At the HSE06 with spin-orbit coupling where it matters, at 300 K level, ReAlGe in I4mm shows an electron density-of-states effective mass (HSE06) of 0.61 m_0.